We ran DFT (r2SCAN) on Zn5PdNi4 [P4/mmm] and found that its volume is 12.0 Å³/atom.
We ran DFT (r2SCAN) on TiBaTeO6 [P312] and found that its vibrational free energy (50 K) is 69 meV/atom, its vibrational free energy (100 K) is 67 meV/atom, its vibrational free energy (200 K) is 56 meV/atom, its vibrational free energy (298 K) is 39 meV/atom, its vibrational free energy (600 K) is -50 meV/atom and its vibrational free energy (1000 K) is -222 meV/atom.
When Mg3Cd2ZnTe6 [P-4m2] is calculated with HSEsol, the theoretical band gap is 2.21 eV.
We ran DFT (r2SCAN) on rutile VO2 [P42/mnm] and found that its lattice constant a is 4.540 Å, its lattice constant c is 2.831 Å, its density is 4.722 g/cm³ and its mean distance to the nearest neighbour is 1.910 Å. As measured, it has a = 4.55 Å (C4 (rutile) type) and a density of 4.65 g/cm³ (C4 (rutile type)).
When negative charge carriers (e⁻) in Sn2Ba [P-3m1] is calculated with r2SCAN+SOC (remark: The undoped crystal's own electrons and holes change the coefficient by 10 μV/K or more up to 10²⁰ per cm³ at 300 K, up to 10²⁰ at 600 K and up to 10²⁰ at 900 K, and the second set's often at heavier doping and lower temperature too. Those values, of which some even have their sign reversed, hang on the overlap, and on giving electrons and holes the same relaxation time. r2SCAN can close a real gap. HSE06 gives these bands no gap), the highest power factor over relaxation time (with a coefficient of at least 100 microvolt per K, 300 K) is 24 ×10¹⁰ W/(m K² s).
We ran hybrid DFT (HSE06) on Ti2N2S [I4/mmm] and found that its elastic Debye temperature is 487.6 K.
When Rh4Ni2Sc2P [I4/mmm] is calculated with DFT (r2SCAN), the states at the Fermi level is 0.63 per eV per atom.
When NiMg2 [Fddd] is calculated with DFT (r2SCAN), the plasma frequency is 4.50 eV, the rms Fermi velocity is 5.55 ×10⁵ m/s, the resistivity times mean free path is 14.4 ×10⁻¹⁶ Ω m², the lowest plasma frequency is 3.83 eV, the highest plasma frequency is 5.21 eV and the resistivity times mean free path along best axis is 11.1 ×10⁻¹⁶ Ω m².